Calculated properties

When In2AlP2As in P3m1, trigonal is calculated with GGA-PBE, the unit cell volume is 152.5 Å³ and the number of formula units Z is 1.

When HgZn4S3Te2 in Cm, monoclinic is calculated with PET-OMat-S (machine-learned potential), the unit cell volume is 497.1 Å³, the number of atoms in the cell is 20 and the volume per atom is 24.86 Å³.